Computed values

amorphous Ta88Si12 oxide was studied in r²SCAN+rVV10 (remark: a learned potential made the glass; this method failed its lab check; its conductivities tend to be low), where its Allen-Feldman thermal conductivity at room temperature equals 0.641 W/(m K) and its thermal diffusivity α at room temperature equals 0.306 mm²/s.
Ga₀.₂₉Ge₀.₁₁As₀.₂₁Se₀.₃₉ glass was studied in r²SCAN+rVV10 (remark: a learned potential made the glass; this method failed its lab check; its conductivities tend to be low), where its Allen-Feldman thermal conductivity at room temperature equals 0.234 W/(m K) and its thermal diffusivity α at room temperature equals 0.152 mm²/s.
Within r²SCAN+rVV10, amorphous Sb32As13Te55 (remark: a learned potential made the glass; this method failed its lab check; its conductivities tend to be low) is found to have an Allen-Feldman thermal conductivity at room temperature of 0.161 W/(m K) and a thermal diffusivity α at room temperature of 0.136 mm²/s.
amorphous C72H28 at 2.044 g/cm³ was studied in r²SCAN+rVV10 (remark: a learned potential made the glass; this method failed its lab check; its conductivities tend to be low), where its Allen-Feldman thermal conductivity at room temperature equals 1.29 W/(m K) and its thermal diffusivity α at room temperature equals 0.710 mm²/s.
Within r²SCAN+rVV10, amorphous La63Ti37 oxide (remark: a learned potential made the glass; this method failed its lab check; its conductivities tend to be low) is found to have an Allen-Feldman thermal conductivity at room temperature of 0.773 W/(m K) and a thermal diffusivity α at room temperature of 0.346 mm²/s.
Within r²SCAN+rVV10, Al₀.₆₂Y₀.₃₁La₀.₀₇O₁.₅ glass (remark: a learned potential made the glass; this method failed its lab check; its conductivities tend to be low) is found to have an Allen-Feldman thermal conductivity at room temperature of 0.979 W/(m K) and a thermal diffusivity α at room temperature of 0.420 mm²/s.
Within r²SCAN+rVV10, amorphous As35Ge23In10Se32 (remark: a learned potential made the glass; this method failed its lab check; its conductivities tend to be low) is found to have an Allen-Feldman thermal conductivity at room temperature of 0.186 W/(m K) and a thermal diffusivity α at room temperature of 0.126 mm²/s.
Within r²SCAN+rVV10, amorphous Zr70Pb30 oxide (remark: a learned potential made the glass; this method failed its lab check; its conductivities tend to be low) is found to have an Allen-Feldman thermal conductivity at room temperature of 0.713 W/(m K) and a thermal diffusivity α at room temperature of 0.318 mm²/s.
hafnium aluminum oxynitride glass (Al/(Hf+Al) = 0.43, N/(N+O) = 0.21) was studied in r²SCAN+rVV10 (remark: a learned potential made the glass; this method failed its lab check; its conductivities tend to be low), where its Allen-Feldman thermal conductivity at room temperature equals 0.830 W/(m K) and its thermal diffusivity α at room temperature equals 0.333 mm²/s.
silicon lanthanum zirconium oxynitride glass (La/(Si+La+Zr) = 0.15, Zr/(Si+La+Zr) = 0.05, N/(N+O) = 0.35) was studied in r²SCAN+rVV10 (remark: a learned potential made the glass; this method failed its lab check; its conductivities tend to be low), where its Allen-Feldman thermal conductivity at room temperature equals 0.830 W/(m K) and its thermal diffusivity α at room temperature equals 0.427 mm²/s.
In₀.₈₉W₀.₁₁Ox glass was studied in r²SCAN+rVV10 (remark: a learned potential made the glass; this method failed its lab check; its conductivities tend to be low), where its Allen-Feldman thermal conductivity at room temperature equals 0.762 W/(m K) and its thermal diffusivity α at room temperature equals 0.311 mm²/s.
Within r²SCAN+rVV10, Ge₀.₄₈Te₀.₁₄Se₀.₃₈ glass (remark: a learned potential made the glass; this method failed its lab check; its conductivities tend to be low) is found to have an Allen-Feldman thermal conductivity at room temperature of 0.186 W/(m K) and a thermal diffusivity α at room temperature of 0.130 mm²/s.